Computed values

r2SCAN+DMFT at 600 K with a fixed double counting run on ZrNbGa (P63/mmc), double counting: fixed, bands: r2scan, kelvin: 600 finished: magnetic-ion PDOS normalized to the total DOS at the poorer DMFT gap edge (0 when the gap is absent or determined by a wide band) = 0.00 %, electronic heat capacity coefficient by DMFT = 3.318 mJ/(mol K²)
r2SCAN run on In8Sn3 (C2/m) finished: E_coh = 2.57 eV/atom, D(E_F) = 0.44 per eV per atom, bare electronic specific heat coefficient γ = 11.3 mJ/(mol K²), volumetric mass density = 7.20 g/cm³, formation energy with SOC = 0.062 eV/atom
PBEsol+DMFT run on SrTiPt2Ga (I-4m2), -1.5% biaxial strain in the (001) plane finished: Sommerfeld coefficient = 14.650 mJ/(mol K²)
r2SCAN run on Hf3MoB4 (Pm) finished: energy above the convex hull = 62 meV/atom, E_coh = 6.96 eV/atom, D(E_F) = 0.34 per eV per atom, bare electronic specific heat coefficient γ = 6.40 mJ/(mol K²), volumetric mass density = 11.54 g/cm³, formation energy with SOC = -0.775 eV/atom
PBEsol+DMFT run on V2Fe3Co (P63/mmc) finished: Sommerfeld coefficient = 34.530 mJ/(mol K²)
PBEsol+DMFT run on Mo (Im-3m), +0.8% biaxial strain in the (110) plane finished: Sommerfeld coefficient = 1.526 mJ/(mol K²) [observed: unstrained Mo (Im-3m): Sommerfeld coefficient = 1.83 mJ/(mol K²) (natural isotopic composition)]
PBEsol+DMFT run on Y5Ti3N8 (R-3m), [1-100] axis strained by +1.6%, remaining dimensions unchanged finished: Sommerfeld coefficient = 14.00 mJ/(mol K²)
r2SCAN+rVV10 run on Nb2NiSe5 (Cmcm) finished: energy above the convex hull = 20 meV/atom, E_coh = 4.84 eV/atom, D(E_F) = 0.20 per eV per atom, bare electronic specific heat coefficient γ = 3.84 mJ/(mol K²), volumetric mass density = 6.02 g/cm³
r2SCAN run on ZrAsO4 (Cm) finished: C_v(50 K) = 18.0 J/(mol K), C_v(100 K) = 49.2 J/(mol K), C_v(200 K) = 89.4 J/(mol K), C_v(298 K) = 111.0 J/(mol K), C_v(600 K) = 136.2 J/(mol K), C_v(1000 K) = 144.6 J/(mol K)
r2SCAN run on La2CoRhGe4 (Amm2) finished: energy above the convex hull = 0.0 meV/atom, E_coh = 4.99 eV/atom, D(E_F) = 0.42 per eV per atom, bare electronic specific heat coefficient γ = 7.84 mJ/(mol K²), volumetric mass density = 7.58 g/cm³
r2SCAN run on Y2O2(CN2) (P-3m1) finished: C_v(50 K) = 14.7 J/(mol K), C_v(100 K) = 52.5 J/(mol K), C_v(200 K) = 101.5 J/(mol K), C_v(298 K) = 126.0 J/(mol K), C_v(600 K) = 153.3 J/(mol K), C_v(1000 K) = 164.5 J/(mol K)
PBEsol+DMFT run on Rh2IrSb (I4/mmm), cell parameters taken from Rh2CoSb finished: Sommerfeld coefficient = 19.588 mJ/(mol K²)
a learned potential, harmonic, at constant volume, on a structure that the potential relaxed and DFT didn't run on Zr6SiTe2 (Pnma), element: Te finished: harmonic phonon heat capacity at 298 K calculated with a machine-learned potential = 210.6 J/(mol K)
r2SCAN+rVV10 run on CH4LiN3 (P21/c) finished: phonon entropy at 50 K = 4.5 J/(mol K), phonon entropy at 100 K = 18.9 J/(mol K), phonon entropy at 200 K = 52.2 J/(mol K), phonon entropy at 298 K = 82.8 J/(mol K), phonon entropy at 600 K = 165.6 J/(mol K), phonon entropy at 1000 K = 247.5 J/(mol K)
r2SCAN run on BaMg2Sn2 (I4/mmm) finished: energy above the convex hull = 0.0 meV/atom, E_coh = 2.97 eV/atom, D(E_F) = 0.21 per eV per atom, bare electronic specific heat coefficient γ = 2.50 mJ/(mol K²), volumetric mass density = 4.76 g/cm³, formation energy with SOC = -0.582 eV/atom
r2SCAN run on Ru-1212 (Sr2GdCu2RuO8) (P4/mbm) finished: C_v(50 K) = 55 J/(mol K), C_v(100 K) = 140 J/(mol K), C_v(200 K) = 242 J/(mol K), C_v(298 K) = 288 J/(mol K), C_v(600 K) = 332 J/(mol K), C_v(1000 K) = 343 J/(mol K)
r2SCAN run on ZnTi2O2(PO4)2 (Fdd2) finished: C_v(50 K) = 40 J/(mol K), C_v(100 K) = 104 J/(mol K), C_v(200 K) = 195 J/(mol K), C_v(298 K) = 250 J/(mol K), C_v(600 K) = 327 J/(mol K), C_v(1000 K) = 356 J/(mol K)
r2SCAN run on Nb3MnRh4 (Pmma) finished: energy above the convex hull = 18 meV/atom, E_coh = 5.97 eV/atom, D(E_F) = 0.67 per eV per atom, bare electronic specific heat coefficient γ = 12.64 mJ/(mol K²), volumetric mass density = 10.15 g/cm³
r2SCAN+U run on orthorhombic BiMnO3 finished: phonon entropy at 50 K = 13.0 J/(mol K), phonon entropy at 100 K = 37.0 J/(mol K), phonon entropy at 200 K = 84.5 J/(mol K), phonon entropy at 298 K = 122.5 J/(mol K), phonon entropy at 600 K = 201.5 J/(mol K), phonon entropy at 1000 K = 263.5 J/(mol K)
PBEsol, harmonic run on BaCaBi3 (Pnna) finished: PBEsol first phonon gap edge ratio (upper/lower, 1 if gapless) = 1.22, ZPE (PBEsol) = 14.6 meV/atom, harmonic lattice entropy at 298 K from PBEsol phonons = 262.5 J/(mol K)
r2SCAN run on Sr3CrN3 (P63/m) finished: energy above the convex hull = 0.0 meV/atom, E_coh = 4.30 eV/atom, D(E_F) = 0.12 per eV per atom, bare electronic specific heat coefficient γ = 2.03 mJ/(mol K²), volumetric mass density = 4.33 g/cm³
r2SCAN run on ZrNi4B (P6/mmm) finished: energy above the convex hull = 31 meV/atom, E_coh = 5.52 eV/atom, D(E_F) = 0.51 per eV per atom, bare electronic specific heat coefficient γ = 7.20 mJ/(mol K²), volumetric mass density = 8.13 g/cm³
PBEsol+DMFT run on Ta2PtPd (Amm2) finished: Sommerfeld coefficient = 11.200 mJ/(mol K²)
a learned potential, harmonic, at constant volume, on a structure that the potential relaxed and DFT didn't run on Tl2Sb2TeS3 (P-1) finished: harmonic phonon heat capacity at 298 K calculated with a machine-learned potential = 191.2 J/(mol K)
r2SCAN+rVV10, harmonic, at constant volume run on TeO3 (R-3c) finished: isochoric heat capacity at 298 K from r2SCAN harmonic lattice dynamics = 70.4 J/(mol K)
r2SCAN run on ordered Sr0.5Ca0.5Si2 (I-4m2) finished: energy above the convex hull = 24 meV/atom, E_coh = 4.16 eV/atom, D(E_F) = 0.26 per eV per atom, bare electronic specific heat coefficient γ = 1.86 mJ/(mol K²), volumetric mass density = 3.07 g/cm³ [observed: Sr0.5Ca0.5Si2 (P-3m1): density = 2.93 g/cm³ (directly measured density)]
r2SCAN run on YScPt2 (P21/m) finished: energy above the convex hull = 49 meV/atom, E_coh = 6.17 eV/atom, D(E_F) = 0.54 per eV per atom, bare electronic specific heat coefficient γ = 5.08 mJ/(mol K²), volumetric mass density = 10.97 g/cm³, formation energy with SOC = -1.264 eV/atom
PBEsol+DMFT run on W2IrRu (P4/mmm) finished: Sommerfeld coefficient = 7.216 mJ/(mol K²)
r2SCAN run on Li2RhAl (F-43m) finished: energy above the convex hull = 99 meV/atom, E_coh = 3.53 eV/atom, D(E_F) = 0.31 per eV per atom, bare electronic specific heat coefficient γ = 2.88 mJ/(mol K²), volumetric mass density = 4.51 g/cm³
PBEsol+DMFT run on Ir2CoNi, film, in (100) orientation,, roughly 7 angstroms thick finished: Sommerfeld coefficient = 34.784 mJ/(mol K²)
r2SCAN+rVV10 run on Ni5SnS2 (I4/mmm) finished: energy above the convex hull = 24 meV/atom, E_coh = 4.60 eV/atom, D(E_F) = 0.41 per eV per atom, bare electronic specific heat coefficient γ = 7.68 mJ/(mol K²), volumetric mass density = 6.93 g/cm³, formation energy with SOC = -0.330 eV/atom
r2SCAN run on LaY3Mg6 (P21/m) finished: energy above the convex hull = 41 meV/atom, E_coh = 2.74 eV/atom, D(E_F) = 0.79 per eV per atom, bare electronic specific heat coefficient γ = 18.6 mJ/(mol K²), volumetric mass density = 3.34 g/cm³